r2SCAN+rVV10 run on C6H13CdNO9 (space group P21) finished: hole effective mass along b = 3.2 m₀, mh* (⊥ bc plane) = 8.4 m₀, hole eff. mass (c direction) = 21 m₀
r2SCAN+rVV10 run on dirubidium tetrathiomolybdate (space group Pnma) finished: average Bader volume per Rb atom = 27.5 Å3, average Bader volume per Mo atom = 14.5 Å3, average Bader volume per S atom = 34.3 Å3
DFT (r2SCAN) run on Ca3CuGa3Si2 (space group P-62m) finished: absorption cross section per unit volume of a small sphere in water from 400 to 700 nm = 14 μm²/μm³, absorption cross section per unit volume of a small sphere in water from 700 to 1350 nm = 3.9 μm²/μm³
DFT (r2SCAN) run on Rb8Zn11GeS16 (space group C2) finished: modulus of rigidity = 15 GPa, tensile modulus = 39 GPa
DFT (r2SCAN) run on BaAl2O4 (space group P212121) finished: energy above the convex hull = 0.0 meV per atom, atomisation energy per atom = 6.27 eV atom⁻¹, mass per unit volume = 4.07 g/cm³ [experimental value: BaAl2O4 (P63): density = 3.99 g/cm³]
DFT (r2SCAN) run on orthorhombic strontium monouranate finished: Sr RMS displacement per axis at 298 K = 0.100 angstrom, U RMS displacement per axis at 298 K = 0.067 angstrom, O RMS displacement per axis at 298 K = 0.111 angstrom
DFT (r2SCAN) run on NiCrTiS4 (space group Imma), at 300 K (remark: metallic, and in good metals electrons carry most of the heat; the lattice part leaves out scattering by electrons, so may be too high) finished: phononic part of the thermal conductivity for heat flow along the crystallographic a axis = 6.0 W/(m K), b-direction phonon thermal conductivity kph = 8.0 W/(m K), LTC along the c-axis = 5.7 W/(m K)
DFT (r2SCAN) run on TaPd4Pt (space group C2/m) finished: EFG tensor eigenvalue Vzz for Ta = -3.88 ×10²¹ V/m², Ta quadrupolar coupling constant CQ (absolute value) = 297 MHz, max. NQR freq. (Ta) = 63.6 MHz
HSE06+D3 run on triiodoborane (space group P63/m) finished: lattice parameter a = 7.246 angstrom, c-axis length = 7.698 angstrom, mass per unit volume = 3.715 g/cm³, average distance from each atom to its closest neighbor = 2.112 angstrom, shortest B–neighbor distance in the first coordination shell = 2.112 angstrom, maximum distance from B to its first-shell neighbors = 2.112 angstrom [experimental value: a = 7.086 Å (BCl3 type), density = 3.96 g/cm³ (298 K)]
DFT (r2SCAN) run on Cu4CrTe4 (space group I-42m) finished: total magnetic moment per atom = 0.29 μB per atom
r2SCAN+rVV10 run on Rb2CuHCl6 (space group I4/mmm) finished: electron occupation of the 4p subshell per rubidium atom = 6.0, normalized first moment of the occupied Rb 4p projected density of states about the VBM = -8.65 eV, electron occupation of the 3d subshell per copper atom = 9.3, normalized first moment of the occupied Cu 3d projected density of states about the VBM = -2.69 eV, electron occupation of the 1s subshell per hydrogen atom = 0.5, normalized first moment of the occupied H 1s projected density of states about the VBM = -4.89 eV
DFT (r2SCAN) run on Co28Ni (space group I-43m) finished: magnetic moment at the Ni site = 0.69 μB
r2SCAN, for the best-conducting or the mean polarisation run on ScSn (space group Cmcm), wavelength: 633, thickness: 10 (remark: above a zero of ε1 at 1.23 eV that is too damped to count) finished: lowest plasmon energy (best-conducting or mean polarization) = 14.33 eV
DFT (PBEsol) run on Pd5Ag (space group P4/mmm) finished: minimum optical phonon frequency ω_min at the Γ point (imaginary modes negative) = 68.41 cm^-1
r2SCAN+rVV10 run on AgNp2I8 (space group C2/m) finished: electron occupation of the 4d subshell per silver atom = 9.8, centroid of the occupied Ag 4d PDOS (EF = 0) = -3.60 eV, electron occupation of the 6d subshell per neptunium atom = 2.0, electron occupation of the 5f subshell per neptunium atom = 4.2, centroid of the occupied Np 5f PDOS (EF = 0) = -0.50 eV, electron occupation of the 5p subshell per iodine atom = 5.2
DFT (r2SCAN) run on Ca2CuO3 (space group Immm), +1.5% uniaxial strain along [001] finished: minimum optical phonon frequency ω_min at the Γ point (imaginary modes negative) = 162.6 cm^-1
DFT (r2SCAN) run on rock-salt ZrSe (space group Fm-3m) finished: variation of reflectance R with polarisation at 555 nm = 0 points
DFT (r2SCAN) run on CuPtO2 (space group Pmna) finished: bulk elastic modulus = 183 GPa
DFT (r2SCAN) run on Hf2TlC MAX phase finished: wavelength at the reflectance minimum = 720 nm, reflectivity at the dip wavelength = 50 %
hybrid DFT (HSE06) run on Y4MnOSe6 (space group P63mc) finished: computed VBM–CBM gap = 2.77 eV
DFT (r2SCAN) run on La5AlSi2O13 (space group Pm) finished: bandgap pressure coefficient αP = 30.7 meV/GPa, computed dE_g/d ln V = -3.92 eV, computed derivative of the smallest direct gap with respect to ln V = -3.92 eV, bulk modulus of elasticity = 128 GPa
r2SCAN+rVV10 run on trigonal ZrTe2(0001) deposited on trigonal La2O3(0001) (remark: this method failed a lab check: work of separation) finished: work of separation per unit area = 0.425 J/m^2
r2SCAN+SOC run on scheelite calcium wolframate, conduction electrons finished: thermopower at room temperature for a doping level of 1e+18 cm⁻³ = -672 μV/K, thermopower at room temperature for a doping level of 1e+19 cm⁻³ = -475 μV/K, thermopower at room temperature for a doping level of 1e+20 cm⁻³ = -281 μV/K, thermopower at room temperature for a doping level of 1e+21 cm⁻³ = -121 μV/K
r2SCAN with HSE06 band edges run on ordered Cd0.5Zn0.5S (space group P-4m2), Cd vacancy (remark: further charges may be stable) finished: ZPL of the conduction-band-to-defect transition (initial charge state -1) = 1.36 eV, reorganization energy for electron capture by the q = -1 defect = 0.44 eV, average phonon energy ⟨ħω⟩ for electron trapping at a defect of charge -1 = 21 meV, lower bound on the Huang–Rhys factor S for electron capture in charge state -1 = 20.7, classical barrier for nonradiative electron capture in the -1 charge state = 0.48 eV, emission peak energy for radiative electron capture in charge state -1 = 0.92 eV